CsCdBiBr6 (P312) was studied in DFT (PBEsol) (remark: doubtful), where its electron effective mass equals 0.90 m₀.

KAuSe (Cmcm) was studied in r2SCAN+rVV10, where its electron effective mass equals 0.45 m₀.

CoPaNpS4 (P-1) was studied in r2SCAN meta-GGA, where its electron effective mass equals 4.80 m₀.

NaBe2In3F8 (P-3m1) was studied in r2SCAN meta-GGA, where its electron effective mass equals 0.50 m₀.

Within r2SCAN meta-GGA, Ca3GaP3 (Pnma) is found to have an electron effective mass of 0.35 m₀.

Within r2SCAN meta-GGA, LuAlO3 (Cmcm) is found to have an electron effective mass of 0.40 m₀.

Within r2SCAN meta-GGA, SrPa(BO3)2 (R-3) is found to have an electron effective mass of 1.80 m₀.